formula  space group  system  functional  remark  result  measured
CuSr  Cmcm, No. 63  -  r²SCAN  -  energy of formation -0.03 eV per atom  -
Ti5S8  P-3m1  -  r²SCAN  -  largest atomic moment 0.41 μB; magnetisation 0.07 T; size of the spin polarisation at Fermi level 49 %; lead of parallel spins over the best other order 8 meV per magnetic atom  -
MgK$_4$H$_6$  R$\bar{3}$c, No. 167  -  r²SCAN+rVV10  -  calculated band gap 3.11 eV  -
Li2Pt3Al6  P-3m1  wavelength: 633, thickness: 10  PBEsol, from the optical spectrum  -  plasma energy of the free electrons 6.59 eV  -
N-phase sodium niobate  -  -  r²SCANh  -  calculated band gap 4.19 eV  NaNbO3 (Pbcm): band gap 3.4 eV (photoconductivity)
Ta$_2$KRbO$_6$  Cm, No. 8  -  PBE0  -  calculated least direct gap 4.83 eV; density 7.47 g/cm³  -
Al$_2$MgGe$_3$  I4$_1$/amd, No. 141  -  r²SCAN, from the optical spectrum  -  plasma energy of the free electrons 8.58 eV  -
Al$_3$CuCo  P3m1, No. 156  -  EAM (force field)  -  volume 15.7 Å³ per atom  -
ordered Ga$_{0.5}$Al$_{0.5}$As  R3m, No. 160  -  r²SCAN+rVV10  -  calculated band gap 1.53 eV  -
Co3Ni2Si10  C2/m  -  r²SCAN  doubtful: it includes the strain energy of another functional's geometry  energy of formation -0.43 eV per atom  -
MgSc$_3$C  Pm$\bar{3}$m, No. 221  -  SevenNet-l3i5 (machine-learned potential)  -  volume 19.3 Å³ per atom  -
MnFe2As3  Cmc21  -  r²SCAN  -  largest atomic moment 3.37 μB; magnetisation 0.00 T; size of the spin polarisation at Fermi level 0.0 %  -